With r²SCAN, we obtain for MnHf₂ [#227] a 1D u_rms(Hf) at 0 K of 0.031 Å and a 1D u_rms(Mn) at 0 K of 0.042 Å.

With rev-vdW-DF2, we obtain for Sn₃S₅Te [#157] a cell volume per atom of 24.8 Å³ per atom.

With r2SCAN+U, we obtain for TlBaVF6 [P3m1] a saturation magnetization of 0.17 T.

Calculations on NbRb₃Te₂Se₂ [#42] with r2SCAN+rVV10 yield an electron density-of-states effective mass of 1.1 m0, an effective DOS Nc (T = 300 K) of 3e+19 cm⁻³, a CB1–CB2 separation of 0.11 eV, a hole mass of 1.1 m0, a valence-band density-of-states effective mass of 1.2 m0 and a valence band effective density of states Nv at room temperature of 3.3e+19 cm⁻³.

With r²SCAN, we obtain for GaZr₄C₂P [#187] an ε′(633 nm) of 7.2 and an optical dielectric constant (imaginary part, 633 nm) of 14.

With HSE, we obtain for Mg substituting for Bi in PtAgBi2 [P-3m1] (1 in 18) an electronic density of states near the Fermi level (within about 0.4 eV) of 0.296 states/eV per atom.

Calculations on Ca2Pt3O8 [R-3m] with r²SCAN yield a Fröhlich α (electrons) of 1.56, an e⁻ polaron binding energy of 99 meV, an effective mass of the electron polaron of 2.0 m0, a Fröhlich polaron coupling constant for holes of 2.19, a stabilisation energy of the hole polaron of 140 meV and an effective mass of the hole polaron of 4.9 m0.

With GGA-PBEsol, we obtain for CsScGeBr6 [P312] (+3% shear strain between [11-20] and [0001]) a lowest optical phonon frequency at Γ (imaginary shown as negative) of 21.61 cm^-1, an orientationally averaged electronic relative permittivity εr,∞ of 3.679 and a long-wavelength index of refraction (isotropic average) of 1.918.

Calculations on HoLiGe [#189] with HSE yield a ni at room temperature of 4e+19 cm⁻³, a ni at 600 K of 6.7e+19 cm⁻³ and a ni at 900 K of 1.1e+20 cm⁻³.

Calculations on Cu₂RhMg₃ [#164] with r²SCAN yield an average Bader volume of Mg of 5.6 Å³, an average Bader volume of Rh of 28.6 Å³ and an average Bader volume of Cu of 22.3 Å³.

With r²SCAN, we obtain for InIrBaGe [#129] an ε′(633 nm) of -4.3 and an optical dielectric constant (imaginary part, 633 nm) of 12.

Calculations on PtBaS₆ [#2] with GGA-PBEsol (remark: without LO-TO splitting) yield a highest-frequency Γ mode without LO–TO splitting of 488 cm^-1.

With r2SCAN+rVV10 with HSE06 band edges, we obtain for a film of Pb₃O₄(100) on cubic CdS(110) a valence band offset of the film with respect to the substrate of 0.00 eV and a conduction band offset of the film with respect to the substrate of -0.37 eV.

With r²SCAN, we obtain for V₂CP MAX phase [#194] a C_abs/V of a small sphere in water (400–700 nm) of 14 μm²/μm³ and a C_abs/V of a small sphere in water (700–1350 nm) of 4.7 μm²/μm³.

Calculations on Sn₂V₆O [#164] with MACE-MPA-0 (machine-learned potential) (remark: doubtful: it relaxed to a cell whose proportions differ from the given one's by over 8%) yield a lowest optical phonon frequency at Γ (imaginary shown as negative) of 74.87 cm^-1.

Calculations on Na3FeF6 [P21/c] with r2SCAN+U yield a theoretical band-gap energy of 4.04 eV.

With r²SCAN, we obtain for InNi₉Sc₂ [#166] a saturation magnetization of 0.15 T and a spin polarization at EF of -44 %.

With r²SCAN, we obtain for AlWGe [#107] an interband contribution to ε2 at 0.5 eV of 2.8, an interband contribution to ε2 at 0.75 eV of 17, an interband contribution to ε2 at 1 eV of 29, an interband contribution to ε2 at 1.25 eV of 22, an interband contribution to ε2 at 1.5 eV of 16 and an interband contribution to ε2 at 2 eV of 10.

Calculations on the Hf₂Mg₃(112̄0) surface [#166] (7.9-Å-thick slab) with MS0 (remark: doubtful: it includes the strain energy of another functional's geometry) yield a surface formation energy of 1.30 J/m2.

Calculations on Y₃AsTe₂ [#164] ((0001)-plane biaxial strain: -0.75%) with r2SCAN+SOC yield a cell volume per atom of 27.5 Å³ per atom.

Calculations on the P_C-Si_C complex in 4H-silicon carbide with r²SCAN yield a double donor level (2+/+) above Ev of -0.19 eV.

Calculations on SiSeS [#14] (temperature: 600 K) with r2SCAN+rVV10 yield a cubic anharmonic force as a percentage of the harmonic force at classical thermal displacements of 22, a 4ph percentage of the scattering rate of heat-carrying modes of 25 and a percent of lattice heat conduction due to interband phonon tunneling of 8.

With r2SCAN+rVV10, we obtain for AgSr₂Cl₆ [#14] a saturation magnetization of 0.051 T.

With r²SCAN, we obtain for ZrHf [#187] a number of electrons per f.u. not assigned to any atom of 0.04.

Calculations on Ga₂MgSeSTe₂ [#1] with GGA-PBEsol yield a polycrystalline longitudinal elastic wave velocity vl of 3.540 km/s, a polycrystalline shear wave velocity of 1.965 km/s and a ΘD (elastic) of 216.3 K.

Calculations on RuRhSr₂O₆ [#12] with r²SCAN yield a convex hull distance ΔE_hull of 0.0 meV per atom, an atomization energy per atom of 5.22 eV atom⁻¹ and a density of 6.19 g/cc.

Calculations on Hᵢ in TiMg₆O₈ [#225] with r2SCAN with HSE06 band edges yield a number of unpaired electrons in the +1 charge state of 0.00 and a number of unpaired electrons in the 0 charge state of 1.

Calculations on Fd-3m YNi2(111) on R-3 Zn2SiO4(21-31) with r2SCAN+rVV10 with HSE06 band edges (remark: this method failed a lab check: a barrier's change between two metals on one substrate) yield an n-type Schottky barrier of 0.79 eV and a p-type Schottky barrier of 4.06 eV.

With HSE, we obtain for F_Se in Rb₂Sb₂Se₃S [#1] (1a position with (x, y, z) = (0.8, 0.63, 0.46)) a transition level (+/-) above Ev of 1.56 eV and a transition level (+/-) below Ec of 0.58 eV.

Calculations on AgMg₂SrSi [#107] with PBEsol+D3(BJ) (remark: doubtful: it includes the strain energy of another functional's geometry) yield an enthalpy of formation of -0.32 eV atom⁻¹.

With r2SCAN+U+rVV10, we obtain for VMn₅O₁₂ [#12] a convex hull distance ΔE_hull of 117 meV per atom and a density of 4.54 g/cc.

With HSE, we obtain for IrMoTa₂ [#225] a theoretical band-gap energy of 0.00 eV.